Simulation summary

massicot (PbO), holes in the valence band by r2SCAN with spin–orbit coupling => 900 K Seebeck coefficient when doped to 1e+18 carriers per cubic centimeter 858 μV/K, 900 K Seebeck coefficient when doped to 1e+19 carriers per cubic centimeter 660 μV/K, 900 K Seebeck coefficient when doped to 1e+20 carriers per cubic centimeter 462 μV/K, 900 K Seebeck coefficient when doped to 1e+21 carriers per cubic centimeter 264 μV/K